When MoNi (P21/m) is calculated with r2SCAN, the reflectance at 450 nm is 60 %, the reflectance at 550 nm is 62 %, the reflectance at 633 nm is 61 % and the reflectance at 650 nm is 61 %.

We ran HSE06 on CuIn2AsS2 (I-4m2) and found that its calculated energy gap is 0.67 eV.

When BiF4 (P1) is calculated with r2SCAN+D3(BJ), the calculated energy gap is 1.22 eV.

We ran r2SCAN on Li7SbO6 (R3) and found that its ΔE_hull is 23 meV atom⁻¹, its cohesion energy is 4.19 eV/atom, its density ρ is 3.45 g/cc and its formation energy with SOC is -2.000 eV/atom.

We ran r2SCAN+rVV10 on Rb6TeI2Br2 (C2/m) and found that its EFG Vzz (Te) is 5.76 ×10²¹ V/m², its quadrupole asymmetry parameter for tellurium is 0.41, its EFG Vzz (I) is -1.66 ×10²¹ V/m², its quadrupole asymmetry parameter for iodine is 0.04, its magnitude of e²qQ/h at the I site is 27.6 MHz and its highest-frequency I NQR line is 8.29 MHz.

We ran r2SCAN+SOC on La12Co6Ge (Im-3) and found that its Co orbital moment for magnetization along the b axis is 0.038 μB, its m_orb(La) for M ∥ a is -0.003 μB and its m_orb(Co) for M ∥ a is 0.042 μB.

We ran r2SCAN on BaSnTeO6 (P312) and found that its volume is 15.9 Å3/atom.

We ran PBEsol on L11 PtCu (R-3m) (+1.6% biaxial strain in the (10-10) plane) and found that its density of states N(E) averaged over approximately EF ± 0.2 eV is 0.423 states/eV per atom, its average vF is 7.463 10⁵ m/s, its total energy per atom referenced to zero strain is 7.471 meV atom⁻¹ and its half-trace of the in-plane stress tensor (compression negative) is 5.620 GPa.

When RuIr2Ag (P3m1) is calculated with r2SCAN, the density ρ is 16.67 g/cc, the average nearest-neighbor distance is 2.664 angstrom, the lattice parameter a is 2.735 angstrom, the c-axis length is 9.123 angstrom and the ⟨d⟩ from the Ir site to its 12 NNs is 2.734 angstrom.

We ran r2SCAN+rVV10 shifted to the HSE06 gap on Ba2SiTe2Se2 (P21/m) and found that its long-wavelength limit of the optical refractive index n∞ is 2.46, its electronic contribution to the dielectric constant is 6.05, its 589 nm refractive index is 2.65, its birefringence in the long-wavelength limit is 0.135, its birefringence at 589 nm is 0.192 and its photon energy hν at the 1 per micron onset of direct absorption is 2.79 eV.

When CaZr4S8 (R-3m) is calculated with r2SCAN, the 4d orbital population per Zr atom (occupied states) is 2.7, the 3p orbital population per S atom (occupied states) is 4.7 and the barycentre of the filled part of the S 3p band referenced to the Fermi energy is -3.99 eV.

We ran HSE06 on Nb2TaVC2 (Cm) and found that its E_form is -0.65 eV/atom.

When LiAl2 (Fm-3m) is calculated with GW (G₀W₀@PBE), the density of states N(E) averaged over approximately EF ± 0.2 eV is 0.365 states/eV per atom and the average vF is 11.32 10⁵ m/s.

We ran r2SCAN+SOC on FeTaO4 (Pnc2) and found that its m_orb(Ta) for M ∥ a is -0.002 μB and its Ta orbital moment for magnetization along the b axis is -0.004 μB.

We ran r2SCAN+D3(BJ) on WMo2S2Se4 (Cm) (uniaxial ε_[010] = +2.4%, ε⊥ = 0) and found that its lowest optical phonon frequency at Γ (imaginary shown as negative) is 94.38 cm⁻¹.

When Ag3P2S8 (P-3m1) is calculated with HSE06, the calculated smallest valence-to-conduction band separation at the same k-point is 1.27 eV.

When CsAgHgSe2 (Cmme) is calculated with r2SCAN+rVV10, the b-axis hole effective mass is 0.39 m_e, the hole effective mass along the a axis is 0.96 m_e and the mh* along c is 1.4 m_e.

When YNiAl2 (Cmcm) is calculated with B3LYP, the volume is 18.1 Å3/atom.

When YCN2F (Cmcm) is calculated with TASK, the calculated lowest direct bandgap is 3.988 eV.

When Sr5Ca2Zn2 (Cmce) is calculated with r2SCAN, the ΔE_hull is 74 meV atom⁻¹, the cohesion energy is 1.82 eV/atom and the density ρ is 2.84 g/cc.

We ran r2SCAN on CsTlBa2V2O8(1 1 0) surface (P21) and found that its surface energy σ is 0.38 J/m².

We ran HSE06 on V4AlSe8 (F-43m) (remark: doubtful: it includes the strain energy of another functional's geometry) and found that its E_form is -1.02 eV/atom.

When YAg2Al3 (P6/mmm) is calculated with r2SCAN, the interband part of Im ε(ω) at a photon energy of 0.5 eV is 23, the interband part of Im ε(ω) at a photon energy of 0.75 eV is 19, the interband part of Im ε(ω) at a photon energy of 1 eV is 21, the interband part of Im ε(ω) at a photon energy of 1.25 eV is 26, the interband part of Im ε(ω) at a photon energy of 1.5 eV is 28 and the interband part of Im ε(ω) at a photon energy of 2 eV is 32.

We ran r2SCAN on Eu3GaO6 (Cmc21) (T/K = 600) and found that its lattice thermal conductivity κL is 2.8 W/mK, its isotope-pure lattice thermal conductivity (LTC) is 2.8 W/mK, its phonon thermal conductivity κph in grains of size 100 nm is 2.1 W/mK, its lattice contribution to the thermal diffusivity is 1.0 mm²/s, its volumetric heat capacity at constant volume is 2.78 MJ/(m³ K) and its heat-capacity-weighted relative anharmonic linewidth (% of phonon frequency) is 4.1.

When BaLaAlO4 (P212121) is calculated with r2SCAN, the average volume of barium atoms by Bader partitioning is 22.9 Å^3, the average volume of lanthanum atoms by Bader partitioning is 17.9 Å^3, the average volume of aluminum atoms by Bader partitioning is 3.5 Å^3 and the average volume of oxygen atoms by Bader partitioning is 15.1 Å^3.

We ran r2SCAN on Li3Te2 (C2) and found that its density ρ is 3.75 g/cc, its E_hull (compound itself excluded from the hull) is 9 meV atom⁻¹ and its cohesion energy is 2.92 eV/atom.

We ran r2SCAN on AgZn2GaS4 (I-42m) and found that its volume is 20.5 Å3/atom.

When K2U3O8(SeO3)2 (P-1) is calculated with r2SCAN, the volume is 17.3 Å3/atom.

We ran r2SCAN on MgP4 (P21/c) and found that its density ρ is 2.49 g/cc, its E_hull (compound itself excluded from the hull) is -111 meV atom⁻¹ and its cohesion energy is 3.45 eV/atom. Experiment gives MgP4 (P21/c) a density of 2.56 g/cm³ (CdP4 type, powder, directly measured density).

We ran r2SCAN on La2Ni4SnP3 (P-4m2) and found that its average volume of lanthanum atoms by Bader partitioning is 19.8 Å^3, its average volume of nickel atoms by Bader partitioning is 13.0 Å^3, its average volume of tin atoms by Bader partitioning is 18.6 Å^3 and its average volume of phosphorus atoms by Bader partitioning is 18.3 Å^3.

When SrPbLa2CoTe2O12 (R3) is calculated with HSE06, the orientationally averaged effective hole mass (harmonic average) is 4.618 m_e.

We ran r2SCAN and r2SCAN+rVV10 on V3O6(AsO4) (P-4m2) (remark: has imaginary modes) and found that its electronic contribution to the dielectric constant is 4.92, its index of refraction (n) is 2.22, its linear birefringence is 0.572, its below-bandgap Fresnel reflectance is 0.143, its high-frequency polarizability α∞ is 23.3 Å³ per formula unit and its highest LO frequency of the IR-active modes is 1062 cm⁻¹.